Compound	Space group	Functional	Volume [Å³ per atom]
Rb₂TlBiO₄	I-4	r2SCAN	22